BiThO3(IO3) (#29)
functional: r2SCAN+D4
total (electronic + ionic) dielectric constant: 27.7

KNbB2O6 (Pna21)
functional: r2SCAN+rVV10
total (electronic + ionic) dielectric constant: 10.8

Al6SbAs5 (#156)
functional: DFT-LDA
remark: doubtful
total (electronic + ionic) dielectric constant: 11.9

Rb2Ca2W3O12 (#19)
functional: r2SCAN meta-GGA
total (electronic + ionic) dielectric constant: 6.8

PbBr2 (#136)
functional: GGA-PBE
total (electronic + ionic) dielectric constant: 23.7
expt.: PbBr2 (C23, Pnma): static permittivity = 30 (at 0.5 to 1 MHz)

Ba4PtSe3 (Pm-3m)
functional: r2SCAN+rVV10
total (electronic + ionic) dielectric constant: 15.4

NaH (#225), (001) biaxial strain, ε = -0.75%
functional: GGA-PBEsol
total (electronic + ionic) dielectric constant: 9.4

spinel CdGa2O4
functional: GGA-PBEsol
total (electronic + ionic) dielectric constant: 11.6

scheelite-type KReO4
functional: r2SCAN meta-GGA
total (electronic + ionic) dielectric constant: 5.1

YB7O12 (P-3)
functional: r2SCAN meta-GGA
total (electronic + ionic) dielectric constant: 5.4

Cu2S (Cmcm)
functional: HSE06 hybrid DFT
total (electronic + ionic) dielectric constant: 8.7
expt.: Cu2S (chalcocite, P21/c): static permittivity = 17.14 (298 K, real part at 0.915 GHz, lossy mineral sample, open-ended coaxial line)

TiGeO4 (#109)
functional: r2SCAN meta-GGA
total (electronic + ionic) dielectric constant: 140.6